DFT results

BaCa2MgSi2O8 (P-3) / r²SCAN / phonon thermal conductivity κ_ph in the direction where it is highest, from the Boltzmann equation with r2SCAN at 300 K 3.81 W/(m·K)
luzonite-type In0.75Ga0.25As (P-43m, #215) / r²SCAN+rVV10 / phonon thermal conductivity κ_ph in the direction where it is highest, from the Boltzmann equation with r2SCAN at 300 K 18.07 W/(m·K) / κ_L enhancement of the isotopically pure crystal over natural abundance at 300 K in r2SCAN with van der Waals interactions 0.2 %
In2Si2O7 (C2/m), temperature: 300 / r²SCAN / phonon thermal conductivity κ_ph in the direction where it is highest, from the Boltzmann equation with r2SCAN at 300 K 10.83 W/(m·K) / average lattice thermal conductivity κ_L at 300 K without isotope scattering (Boltzmann transport equation, r2SCAN) 9.28 W/(m·K) / relative weight of four-phonon processes in the scattering of heat-conducting phonons at 300 K (r2SCAN Boltzmann transport) 11.6 % / mean free path above which phonons carry half of the heat at 300 K (Boltzmann transport, r²SCAN) 57.7 nm / lattice thermal conductivity κ_a at 300 K from r2SCAN BTE calculations 8.99 W/(m·K) / b-axis lattice thermal conductivity at 300 K from the Boltzmann transport equation with r2SCAN 8.00 W/(m·K)
Nb2O8ZnZr (P2, #3) / r²SCAN / phonon thermal conductivity κ_ph in the direction where it is highest, from the Boltzmann equation with r2SCAN at 300 K 4.38 W/(m·K)
Ag3P6SiSn4 (I-42m, #121), temperature: 300 / r²SCAN / phonon thermal conductivity κ_ph in the direction where it is highest, from the Boltzmann equation with r2SCAN at 300 K 0.75 W/(m·K) / average lattice thermal conductivity κ_L at 300 K without isotope scattering (Boltzmann transport equation, r2SCAN) 0.75 W/(m·K) / relative weight of four-phonon processes in the scattering of heat-conducting phonons at 300 K (r2SCAN Boltzmann transport) 31.5 % / mean free path above which phonons carry half of the heat at 300 K (Boltzmann transport, r²SCAN) 38.6 nm / lattice thermal conductivity κ_a at 300 K from r2SCAN BTE calculations 0.75 W/(m·K) / b-axis lattice thermal conductivity at 300 K from the Boltzmann transport equation with r2SCAN 0.75 W/(m·K)
CdInSbTe (R3m) / r²SCAN+rVV10 / phonon thermal conductivity κ_ph in the direction where it is highest, from the Boltzmann equation with r2SCAN at 300 K 5.54 W/(m·K)
kesterite Cu2MgSe4Sn / r²SCAN / phonon thermal conductivity κ_ph in the direction where it is highest, from the Boltzmann equation with r2SCAN at 300 K 4.67 W/(m·K)
HfO4Rb4 (P21/c, #14) / r²SCAN / phonon thermal conductivity κ_ph in the direction where it is highest, from the Boltzmann equation with r2SCAN at 300 K 0.84 W/(m·K)